Computed values

According to optB88-vdW, trisodium hexafluoroaluminate (P21/c) has a cell volume V (Z = 2) of 235.8 Å³ and a volume per atom of 11.79 Å³.
At the r2SCAN meta-GGA level, Ba2Pd5Au12 (R-3m) shows a cell volume V (hexagonal axes, Z = 3) of 1113 Å³.
At the GGA-PBEsol level, PbZn6S7 (R3m) shows a cell volume V (hexagonal axes, Z = 3) of 874.6 Å³ and a volume per atom of 20.82 Å³.
According to DFT-LDA, Cd5S4Se (R3m) has a cell volume V (hexagonal axes) of 745.5 Å³ and a number of atoms in the cell of 30.
According to SevenNet-l3i5 (machine-learned potential), Na4SiGeSO5 (Cm) has a cell volume V of 378.2 Å³ and a number of atoms in the cell of 24.
At the GGA-PBE level, ZrWC2 (P-6m2) shows a cell volume V (Z = 1) of 46.95 Å³.
According to r²SCAN+rVV10, C5H4AgN5O4 (P21/c) has a cell volume V of 799.5 Å³, a number of formula units Z of 4 and a volume per atom of 10.52 Å³.
According to r2SCAN meta-GGA, SrIr2Si2 (I4/mmm) has a cell volume V of 178.3 Å³ and a number of formula units Z of 2.
According to SevenNet-l3i5 (machine-learned potential), LaScSi2O7 (C2) has a cell volume V (22 atoms) of 287.8 Å³.
According to GGA-PBEsol, NbRh3Ga2 (P4/mmm) has a cell volume V (6 atoms) of 84.17 Å³.
At the rVV10 level, TiV (Imma) shows a cell volume V (Z = 4) of 123.4 Å³.
According to GGA-PBEsol, GeSn2Si (Cm) has a cell volume V (16 atoms) of 469.3 Å³.
According to r2SCAN meta-GGA, Pb4SnTe5 (R-3m) has a cell volume V (hexagonal axes, Z = 3) of 1032 Å³.
At the r2SCAN meta-GGA level, LaSF (Pnma) shows a cell volume V (Z = 4) of 272.6 Å³.
At the r²SCAN+U level, Rb3BaMn2F9 (P-3m1) shows a cell volume V of 273.9 Å³, a number of atoms in the cell of 15 and a volume per atom of 18.26 Å³.
According to GGA-PBEsol, galena (lead sulphide) has a cell volume V (8 atoms) of 205.4 Å³.
According to r²SCAN+rVV10, NaLaFe4P4 (P4/mmm) has a cell volume V of 163.4 Å³ and a number of formula units Z of 1.
At the DFT-LDA level, SbBN2 (P-3m1) shows a cell volume V of 109.6 Å³, a number of formula units Z of 2 and a volume per atom of 13.71 Å³.
At the r2SCAN meta-GGA level, CoPd6Zn5 (Immm) shows a cell volume V (24 atoms) of 332.9 Å³.
According to r2SCAN meta-GGA, AlIrF6 (P21/c) has a cell volume V of 179.8 Å³ and a number of formula units Z of 2.
At the r2SCAN meta-GGA level, SbGa3S4Te2 (Cm) shows a cell volume V of 559.6 Å³, a number of formula units Z of 2 and a volume per atom of 27.98 Å³.
At the rev-vdW-DF2 level, Hf2WS2Se4 (P3m1) shows a cell volume V (Z = 1) of 206.0 Å³ and a volume per atom of 22.89 Å³.
At the r2SCAN meta-GGA level, Pd6Ag2S (Fm-3m) shows a cell volume V (Z = 4) of 577.4 Å³.
At the GGA-PBE level, bcc elemental iron (Im-3m) shows a cell volume V of 22.69 Å³ and a number of atoms in the cell of 2.